Computed values

r2SCAN+rVV10 run on cubic IrAsSe [P2₁3] finished: lowest optical vibration at Γ = 121 cm⁻¹, highest vibration at Γ, with the longitudinal shift = 285 cm⁻¹
r2SCAN+D4 run on rhombohedral La₂SiCl₂ [R-3m] finished: lowest optical vibration at Γ = 75 cm⁻¹, highest vibration at Γ, with the longitudinal shift = 308 cm⁻¹, mean frequency of the polar vibrations = 151 cm⁻¹